Simulation summary

We ran GGA-PBEsol on hexagonal AlGaSc (No. 187) and found that its lowest optical phonon at the zone centre (negative if imaginary) is 97.89 cm⁻¹, its resistivity from phonons at 300 K (in the basal plane) is 23.49 μΩ cm, its resistivity from phonons at 300 K (along c) is 16.01 μΩ cm, its electron-phonon coupling constant λ is 0.311 and its electrons' mean free path at 300 K is 8.615 nm.
When Fr2NaGdBr6 (Fm-3m) is calculated with r²SCAN+rVV10, the net magnetic moment is 0.70 μB per atom.
We ran r²SCAN+SOC on a (100)-oriented tetragonal In₂Rh₂Sn surface (No. 127) (film thickness 10.6 Å) and found that its density of states within about 0.2 eV of the Fermi level is 0.555 states/eV per atom.
When BaO₂H₂(001) (P2₁/c) with an aluminum(100) (Fm3̄m) overlayer is calculated with r²SCAN+rVV10 (remark: this method failed a lab check: work of separation), the work of separation is 0.728 J/m².
When amorphous GeSe (atomic ratio Ge:Se = 26:74) is calculated with r²SCAN+rVV10 (remark: a learned potential made the glass), the electronic dielectric constant is 6.16 and the static dielectric constant is 8.32.
We ran r²SCAN + spin-orbit coupling on electron carriers in orthorhombic La₂OTe₂ (No. 72) (remark: The undoped crystal's own electrons and holes change the coefficient by 10 μV/K or more up to 10¹⁸ per cm³ at 600 K and up to 10¹⁹ at 900 K, and the second set's often at heavier doping and lower temperature too. Those values hang on the gap, and on giving electrons and holes the same relaxation time. r2SCAN usually makes a gap too narrow. HSE06 gives these bands a gap of 0.59 eV) and found that its Seebeck coefficient at 600 K (doping 1e+18 per cm³) is -296 μV/K, its Seebeck coefficient at 600 K (doping 1e+19 per cm³) is -274 μV/K and its Seebeck coefficient at 600 K (doping 1e+20 per cm³) is -111 μV/K.
We ran r²SCAN on Sr2Pd3P3 (Immm) and found that its resistivity at 300 K (a) is 33 μΩ cm, its resistivity at 300 K (b) is 43 μΩ cm and its resistivity at 300 K (c) is 98 μΩ cm.
When Li3PuO4 (I4/mmm) is calculated with TM (remark: doubtful), the density of states within about 0.2 eV of the Fermi level is 0.339 states/eV per atom and the spin polarisation near the Fermi level is 100 %.
We ran HSE06+D3(BJ) on orthorhombic MoReSe₈VW (No. 25) and found that its formation energy is -0.60 eV per atom.
We ran r²SCAN on orthorhombic CuMg₄Sr (No. 51) and found that its width of hyperbolic range is 0.00 eV and its mean interband ε2 from 800 to 2500 nm is 38.
We ran r²SCAN on KAuZrS3 (P21/m) and found that its band centre from the valence band top (filled shells, S 3p) is -3.22 eV.
When trigonal TlAlMo₂O₈ (thallium aluminum molybdate) (No. 164) is calculated with r²SCAN (remark: has imaginary modes), the electronic permittivity is 3.26, the ionic permittivity is 6.07, the refractive index is 1.80, the birefringence is 0.057, the reflectance below the gap is 0.082 and the electronic polarisability is 20.2 Å³ per formula unit.